First-principles data

r2SCANh run on CuInSiS4 (No. 82) finished: magnetic moment = 0.00 μB/formula unit
PBE run on HfNbZrTiO8 (No. 82) finished: magnetic moment = 0.41 μB/formula unit